Simulation summary

Calculations on hexagonal Sr3NbN3 (P6_3/m, hexagonal) with DFT-HSE06 yield a calculated minimum direct band gap of 1.50 eV and a calculated electronic band gap Eg with SOC included of 1.42 eV.
With DFT-r2SCAN, we obtain for SrRhCu2 (Pmmn) a plasma frequency of 3.48 eV, a √⟨v_F²⟩ of 4.66 ×10⁵ m/s, a ρ0λ product of 20.2 ×10⁻¹⁶ Ω m², a minimum unscreened plasma frequency of 1.96 eV, a maximum plasma frequency of 4.10 eV and a figure of merit ρλ along the optimal transport axis of 14.3 ×10⁻¹⁶ Ω m².
Calculations on a neutral O vacancy in VMoO5 (Cm) (site 2a at 0.92 0 0.62, O-rich) with r2SCAN+U yield a total moment difference (final − initial) of 2 μ_B.
With DFT-PBEsol, we obtain for the (001) surface of YBiO4 (P2/c) (8.2 Å film) a CBM depth below vacuum of 6.2 eV.
Calculations on CB electrons in B2 CdO with HSE06 with spin–orbit coupling yield a S (300 K, doping 1e+18 cm⁻³) of 0 μV K⁻¹, a S (300 K, doping 1e+19 cm⁻³) of -5 μV K⁻¹ and a S (300 K, doping 1e+20 cm⁻³) of -16 μV K⁻¹.
Calculations on holes in SrGe2O5 (P-1) with HSE06 with spin–orbit coupling yield a maximum PF/τ at 300 K of 15 ×10¹⁰ W/(m K² s), a maximum PF/τ at 600 K of 20 ×10¹⁰ W/(m K² s) and a maximum PF/τ at 900 K of 21 ×10¹⁰ W/(m K² s).
With r2SCAN+rVV10 with HSE06 band edges, we obtain for R32 Ni3S2(10-11) on I4mm Pb2ZrTiO6(110) [perovskite (100)] (remark: this method failed a lab check: a barrier's change between two metals on one substrate) a p-type Schottky barrier height of 2.07 eV.
With DFT-r2SCAN, we obtain for tetragonal Ti2Be2Ga (P4/mbm, tetragonal) a ΔEf of -0.4 eV/atom.
Calculations on monoclinic ordered Cs0.25Rb0.75Br2 (Cm, monoclinic) with r2SCAN+SOC yield a V/N of 43 A^3/atom.
With DFT-r2SCAN, we obtain for monoclinic V3CoIr6 (P2_1/m, monoclinic) an EFG tensor eigenvalue Vzz for Co of -0.96 ×10²¹ V/m², an asymmetry parameter of the electric field gradient at Co of 0.95, a size of the Co NMR quadrupolar coupling CQ of 9.72 MHz and a max. NQR freq. (Co) of 1.88 MHz.
Calculations on MgTi2Ir (Fm-3m) with optPBE-vdW yield a calculated band gap of 0.0 eV.
With DFT-r2SCAN, we obtain for tetragonal Rh4CuGa5 (P4/mmm, tetragonal) a rhodium 4d density of states at the Fermi energy per eV per rhodium atom of 0.36, a copper 3d density of states at the Fermi energy per eV per copper atom of 0.072, a gallium 4s density of states at the Fermi energy per eV per gallium atom of 0.054 and a gallium 4p density of states at the Fermi energy per eV per gallium atom of 0.13.
Calculations on orthorhombic WGe5C6 (C222, orthorhombic) with HSEsol yield a density of electronic states g(E) within roughly 0.4 eV on either side of the Fermi level of 0.261 states/eV per atom.
Calculations on monoclinic Ba2SrAl2As4 (C2/m, monoclinic) with r2SCAN+rVV10 yield a C46 of 0.8 GPa.
With r2SCAN+rVV10, we obtain for tetragonal ordered ZnTe0.5Se0.5(112) (P-4m2, tetragonal) (outermost layer Zn2TeSe, subsurface Zn2TeSe, from the bulk band edges) a CBM depth below vacuum of 4.1 eV.
Calculations on tetragonal CaPd6Bi (P4/mmm, tetragonal) with DFT-r2SCAN yield a size of the Bi NMR quadrupolar coupling CQ of 45.0 MHz and a max. NQR freq. (Bi) of 7.50 MHz.
With MACE-MPA-0 (machine-learned potential), we obtain for tetragonal Sc2NbVSi2 (P-4m2, tetragonal) a V/N of 17 A^3/atom.
With r2SCAN+rVV10, we obtain for cubic Ca2SnS4(100) (Fd-3m, cubic) a surface energy per unit area of 0.6 J m⁻².
Calculations on NiNb2O6 (P-1) with r2SCAN+U yield a hole eff. mass (3° from a) of 4.9 m0 and a m* of holes at 15° from the c-axis of 19 m0.
Calculations on D03 Fe3Ge (biaxial ε∥ = +3%, (110) plane) with DFT (LDA) yield a calculated band gap of 0.0 eV.
Calculations on monoclinic Cs2Cu2Si8O19 (P2_1/m, monoclinic) with r2SCAN+U yield a Cs 5p orbital occupancy per atom of 6.0, an occupied Cs 5p band centre relative to the VBM of -6.14 eV, a Cu 3d orbital occupancy per atom of 9.2, an occupied Cu 3d band centre relative to the VBM of -2.91 eV, a Si 3p orbital occupancy per atom of 0.9 and an occupied Si 3p band centre relative to the VBM of -5.22 eV.
With DFT-r2SCAN, we obtain for orthorhombic La3BiO4Se3 (Amm2, orthorhombic) a highest linear electro-optical (Pockels) coefficient of 25.8 pm/V, a largest product of the cubed refractive index and the Pockels coefficient of 401 pm/V and a maximum electro-optic figure of merit n³r/ε (ε along the field) of 23.1 pm/V.
With DFT-r2SCAN, we obtain for O 1s core-level photoemission in X2-Y2SiO5 (reference: IrO2, in space group 136) a BE relative to the VBM of 528.27 eV, a binding energy shift ΔEB of -1.73 eV, an initial-state core-level shift of -4.01 eV and a screening contribution to the core-level shift of 2.28 eV.
With DFT-PBEsol, we obtain for orthorhombic ordered Mg0.4Cd0.6Se0.4Te0.6 (Imm2, orthorhombic) a calculated smallest valence-to-conduction band gap at the same k-point of 1.021 eV.